DFT results

r2SCAN+D3(BJ)-ATM predicts that Nb3VO10 (Pm, No. 6) (remark: doubtful: the cell and its end members may not have kept one structure) has a ΔH_mix relative to V2O5 (P21/m) and Nb2O5 (P21/m) of 29.47 meV atom⁻¹.